1. rhombohedral AuIrS2 (R-3m): r2SCAN meta-GGA Au root mean square displacement (1D RMSD) at 298 K 0.115 Å, Ir root mean square displacement (1D RMSD) at 298 K 0.060 Å, S root mean square displacement (1D RMSD) at 298 K 0.070 Å
2. η-carbide W3Ni3C: r2SCAN meta-GGA W root mean square displacement (1D RMSD) at 298 K 0.058 Å, Ni root mean square displacement (1D RMSD) at 298 K 0.059 Å, C root mean square displacement (1D RMSD) at 298 K 0.067 Å
3. SrLa2Se4 (Fd-3m): r2SCAN+rVV10 Sr root mean square displacement (1D RMSD) at 298 K 0.137 Å, La root mean square displacement (1D RMSD) at 298 K 0.133 Å, Se root mean square displacement (1D RMSD) at 298 K 0.138 Å
4. triclinic FeTi4(PO4)6 (P-1): r2SCAN+U Fe root mean square displacement (1D RMSD) at 298 K 0.088 Å, Ti root mean square displacement (1D RMSD) at 298 K 0.067 Å, P root mean square displacement (1D RMSD) at 298 K 0.068 Å, O root mean square displacement (1D RMSD) at 298 K 0.100 Å
5. triclinic CrTiF6 (P-1): r2SCAN+U Cr root mean square displacement (1D RMSD) at 298 K 0.074 Å, Ti root mean square displacement (1D RMSD) at 298 K 0.075 Å, F root mean square displacement (1D RMSD) at 298 K 0.108 Å
6. tetragonal Cu2InGaTe4 (I-42m): r2SCAN+rVV10 Cu root mean square displacement (1D RMSD) at 298 K 0.131 Å, In root mean square displacement (1D RMSD) at 298 K 0.116 Å, Ga root mean square displacement (1D RMSD) at 298 K 0.110 Å, Te root mean square displacement (1D RMSD) at 298 K 0.106 Å
7. tetragonal Mn2FeGe5 (P-4n2): r2SCAN meta-GGA Mn root mean square displacement (1D RMSD) at 298 K 0.071 Å, Fe root mean square displacement (1D RMSD) at 298 K 0.070 Å, Ge root mean square displacement (1D RMSD) at 298 K 0.088 Å
8. thiospinel CuIr2S4 (Fd-3m): r2SCAN meta-GGA Cu root mean square displacement (1D RMSD) at 298 K 0.096 Å, Ir root mean square displacement (1D RMSD) at 298 K 0.069 Å, S root mean square displacement (1D RMSD) at 298 K 0.073 Å